Hf3Mn2In (P4/mmm, tetragonal) was studied in r²SCAN, where its formation energy relative to the convex hull equals 107 meV per atom, its cohesive energy of the solid equals 4.76 eV per atom, its density of states at the Fermi level equals 0.32 per eV per atom, its bare Sommerfeld coefficient equals 4.62 mJ/(mol K²), its density ρ equals 11.92 g/cm³ and its formation enthalpy with spin-orbit coupling equals -0.107 eV per atom.